Computed values

We ran HSE06 on triclinic LiBeSO4F in P-1 and found that its net magnetic moment is 0.00 μB/formula unit. When tetragonal AlCo3 in P4/mmm is calculated with LDA, the net magnetic moment is 3.22 μB/formula unit. When LiAc2Ge3 in Fmmm is calculated with r2SCAN+rVV10, the net magnetic moment is 0.00 μB/formula unit. We ran r2SCAN+rVV10 on orthorhombic NaCsP2 in P212121 and found that its net magnetic moment is 0.00 μB/formula unit. We ran AM05+SOC on tetragonal Pt2CoPd in P4/mmm and found that its net magnetic moment is 2.84 μB/formula unit. We ran r2SCAN+U on triclinic Co4Na10O9 in P-1 and found that its net magnetic moment is 0.00 μB/formula unit. When hexagonal Ga2Zn3V8TaC4 in P-6m2 is calculated with r2SCAN, the net magnetic moment is 0.00 μB/formula unit. We ran PBEsol+SOC on cubic AuCo4Tb in F-43m (remark: another spin order may be lower) and found that its net magnetic moment is 11.41 μB/formula unit. When ThCr2Si2-type Co2BaAs2 is calculated with PBE, the net magnetic moment is 0.96 μB/formula unit. We ran r2SCAN on orthorhombic TiGd2O5 in Pnma and found that its net magnetic moment is 3.50 μB/formula unit. When monoclinic NiCo4Ru3Fe2 in Pm is calculated with TPSS (remark: another spin order may be lower), the net magnetic moment is 10.84 μB/formula unit. When tetragonal PdCoMn4 in P4/mmm is calculated with r2SCAN (remark: doubtful: it relaxed to a cell whose proportions differ from the given one's by over 8%; another spin order may be lower), the net magnetic moment is 18.16 μB/formula unit. We ran vdW-DF2 on triclinic Pd5NiCo6Fe4 in P-1 (remark: another spin order may be lower) and found that its net magnetic moment is 23.09 μB/formula unit. We ran r2SCAN on tetragonal GaBN2 in I-42d and found that its net magnetic moment is 0.00 μB/formula unit. When orthorhombic KC3H in Imma is calculated with r2SCAN, the net magnetic moment is 0.00 μB/formula unit. We ran HSEsol on orthorhombic CoFePt2 in Imm2 and found that its net magnetic moment is 6.35 μB/formula unit. When tetragonal GaNaS2 in I-42d is calculated with r2SCAN, the net magnetic moment is 0.00 μB/formula unit. We ran r2SCAN+U on InNbO4 in Pnc2 and found that its net magnetic moment is 0.00 μB/formula unit. We ran PBEsol on tetragonal NiCoLi2O4 in I-4m2 (remark: another spin order may be lower) and found that its net magnetic moment is 1.02 μB/formula unit. When Hf2AuZn in P4/mmm is calculated with r2SCAN, the net magnetic moment is 1.21 μB/formula unit. We ran r2SCANh on tetragonal GaInAg2S4 in I-4 and found that its net magnetic moment is 0.00 μB/formula unit. When NaCl-type zirconium monoarsenide is calculated with r2SCAN+rVV10, the net magnetic moment is 0.00 μB/formula unit. We ran r2SCAN on orthorhombic NiPr3Te in Cmcm (remark: 4f moments left out; the magnetic order is undecided) and found that its net magnetic moment is 0.35 μB/formula unit. When rhombohedral cobalt metastannate (CoSnO3) in R-3 is calculated with PBEsol (remark: other calculations of this phase find no net moment), the net magnetic moment is 3.00 μB/formula unit.